[r2SCAN+rVV10] cadmoselite (cadmium(II) selenide): unit cell volume (Z = 2) = 113.6 Å³
[PET-OMat-S (machine-learned potential)] CoMoWTi [Imm2]: unit cell volume = 118.2 Å³, number of formula units Z = 2
[HSE06] MoHf₂Zr [P4/mmm]: unit cell volume = 83.03 Å³, number of atoms in the cell = 4, volume per atom = 20.76 Å³
[rev-vdW-DF2] MoW₃Se₄Te₄ [P3m1]: unit cell volume = 274.7 Å³, number of formula units Z = 1, volume per atom = 22.89 Å³
[RPBE] chalcopyrite copper thiogallate: unit cell volume (Z = 4) = 317.9 Å³
[r2SCAN+U] corundum-type Nb₂Co₄O₉: unit cell volume = 327.9 Å³, number of formula units Z = 2
[r2SCAN] V₂BaSb₂ [P4/mbm]: unit cell volume (10 atoms) = 265.1 Å³
[HSE06] GaIn₄LuN₆ [C2/m]: unit cell volume = 292.5 Å³, number of atoms in the cell = 24
[r2SCAN] Zr3Ir2PdAl3 [P-62m]: unit cell volume = 156.6 Å³, number of formula units Z = 1, volume per atom = 17.40 Å³
[r2SCAN+D3(BJ)] WSeTe [P3̄m1]: unit cell volume = 274.9 Å³, number of atoms in the cell = 12, volume per atom = 22.91 Å³
[r2SCAN] CaRuZn [Imma]: unit cell volume (12 atoms) = 215.8 Å³, volume per atom = 17.98 Å³
[HSE06] HgZn₃Sr₄O₈ [R3̄m]: unit cell volume (hexagonal axes) = 934.9 Å³, number of formula units Z = 3
[r2SCAN] Ag₅Pd₄ [I4/mmm]: unit cell volume = 290.3 Å³, number of atoms in the cell = 18, volume per atom = 16.13 Å³
[r2SCAN] Tl2SnS3 [Pnma]: unit cell volume = 689.0 Å³, number of atoms in the cell = 24
[r2SCAN] VSi [Fm-3m]: unit cell volume = 115.3 Å³, number of formula units Z = 4
[r2SCAN] monoclinic barium bismuth oxide [C2/m]: unit cell volume (20 atoms) = 331.4 Å³